First-principles data

crystal; symmetry; method; E_above_hull [meV/atom]; cohesive energy [eV/atom]; D(EF) [per eV per atom]; γ_band [mJ/(mol K²)]; density [g/cm^3]; DFT+SOC formation energy [eV/atom]
Am2BrF4; R-3m; r2SCAN meta-GGA; 0.0; 5.00; 1.13; 18.69; 8.81; -3.645